crystal & space group & functional & bulk modulus [GPa] \\
\hline
popovite (Cu5O10As2) & - & r²SCAN+U+rVV10 & 99 \\
PdRb2H2 & I4/mmm & GGA-PBEsol & 16 \\
C8H12Cd2O11 & P-1 & r²SCAN+rVV10 & 36 \\
Ni2CuAl & P4/mmm & MACE-MPA-0 (machine-learned potential) & 171 \\
Ga2AlZr6N3 & C2/m & GGA-PBEsol & 150 \\
IrMnBaP2 & I-4m2 & r²SCAN & 73 \\
Ca3Ni4Ga2 & C2/m & r²SCAN & 72 \\
MgCsH3 & R-3m & r²SCAN & 25 \\
ZnBa2 & I4/mmm & r²SCAN+rVV10 & 16 \\
Be4HgI10 & I-4 & r²SCAN & 4 \\
V2Mo3O14 & C2 & r²SCAN+rVV10 & 34 \\
PbAlCo & Pnma & PET-OMat-S (machine-learned potential) & 84 \\